DFT results

Within DFT-r2SCAN, tetragonal YbMn<sub>4</sub>Al<sub>8</sub> [I4/mmm, tetragonal] is found to have a largest spin moment within a sphere of 2.78 μB and a best other order less best altermagnet of -62 meV per magnetic atom. Within r2SCAN+rVV10, orthorhombic Cs<sub>2</sub>CuMoS<sub>4</sub> [Fddd, orthorhombic] is found to have a largest spin moment within a sphere of 0.55 μB. tetragonal Fr<sub>4</sub>Mn<sub>3</sub>F<sub>10</sub> [I4/mmm, tetragonal] was studied in r2SCAN+U, where its largest spin moment within a sphere equals 4.32 μB. Within DFT-r2SCAN, monoclinic Na<sub>4</sub>MnGe<sub>2</sub>Se<sub>6</sub> [C2, monoclinic] is found to have a largest spin moment within a sphere of 4.50 μB. rhombohedral Bi<sub>2</sub>NiGaO<sub>6</sub> [R3, rhombohedral] was studied in r2SCAN+U, where its largest spin moment within a sphere equals 1.70 μB. monoclinic NaCo(CO3)(PO4) [P2_1] was studied in r2SCAN+U, where its largest spin moment within a sphere equals 1.18 μB and its best other order less best altermagnet equals -3.2 meV per magnetic atom. orthorhombic Rb<sub>2</sub>MnSiS<sub>4</sub> [Fddd, orthorhombic] was studied in r2SCAN+rVV10, where its largest spin moment within a sphere equals 4.14 μB. Within r2SCAN+rVV10, monoclinic MnPtSb<sub>6</sub> [C2/m, monoclinic] is found to have a largest spin moment within a sphere of 3.20 μB, a mean spin splitting in the top 1 eV of filled states of 0.139 eV, a mean spin splitting in the bottom 1 eV of empty states of 0.090 eV, a largest spin polarisation of a current of 5 % and a best other order less best altermagnet of 49 meV per magnetic atom.